Simulation summary

Q: What does r2SCAN+rVV10 shifted to the HSE06 gap give for auric selenide (Au2Se3) [#15]?
A: The static refractive index n(0) is 4.60, the high-frequency relative permittivity is 21.2, the index of refraction n for 589 nm light is 3.91, the long-wavelength birefringence is 1.425, the birefringence Δn at 589 nm is 1.128 and the E_onset (direct absorption, α = 1/μm) is 0.61 eV.

Task: estimate the r2SCAN shifted to the HSE06 gap result for BaSiTeO6 [#163].
Answer: static refractive index n(0) 1.77, high-frequency relative permittivity 3.13, index of refraction n for 589 nm light 1.79, long-wavelength birefringence 0.035, birefringence Δn at 589 nm 0.038 and constringence 52